First-principles data

Compound  Space group  System  Method  Result
In3BN4  R-3m, rhombohedral  -  DFT (PBEsol)  cell volume per atom 11 Å³ per atom
cubic indium(III) phosphide  F-43m, cubic  +1% biaxial strain in the (110) plane  vdW-DF-cx  energy difference ΔE with respect to the unstrained lattice 1.904 meV per atom; average in-plane stress (σxx + σyy)/2 (tensile > 0) 1.226 GPa